## amorphous As0.3Sb0.38Se0.32
r2SCAN with HSE06's shift results
remark: a learned potential made the glass
n at 1550 nm: 4.481